compound & symmetry & theory & electronic permittivity & refractive index & birefringence & reflectance below the gap & electronic polarisability [Å³ per formula unit] \\
\hline
CsBaPS4 & Pnma & HSE06 & 3.91 & 1.98 & 0.036 & 0.108 & 23.3 \\